Ni2RuPt (I-4m2) by r2SCAN + spin-orbit coupling => magnetic anisotropy constant -4.90 MJ/m³, magnetic anisotropy energy -0.77 meV per magnetic atom, spin magnetisation 0.31 T
Mn6GeSi (P4/mmm) by r2SCAN + spin-orbit coupling => magnetic anisotropy constant 1.49 MJ/m³, magnetic hardness parameter 5.21, bound on the energy product 14 kJ/m³, spin magnetisation 0.26 T